First-principles data

1. NaLi2AgI4 in I-42m: mBEEF unit cell volume (16 atoms) 576.2 Å³, volume per atom 36.02 Å³
2. CCaN$_{2}$ in #62: DFT (r2SCAN) unit cell volume (Z = 4) 224.6 Å³, volume per atom 14.04 Å³
3. Ca$_{2}$Ga$_{3}$Li in #8: DFT (r2SCAN) unit cell volume (12 atoms) 260.9 Å³
4. AgGaS$_{3}$Zn in #8: DFT (PBEsol) unit cell volume 244.3 Å³, number of atoms in the cell 12, volume per atom 20.36 Å³
5. B$_{6}$Cd$_{4}$InTi$_{4}$ in #156: DFT (PBEsol) unit cell volume 198.8 Å³, number of formula units Z 1
6. GaB3N4 in P-43m: PBEsol+D4 unit cell volume 56.43 Å³, number of formula units Z 1, volume per atom 7.053 Å³
7. orthorhombic Ag$_{2}$O$_{4}$S in #70: MACE-MPA-0 (machine-learned potential) unit cell volume 819.5 Å³, number of formula units Z 8
8. Nb20Ge14C in P31m: DFT (r2SCAN) unit cell volume (35 atoms) 570.5 Å³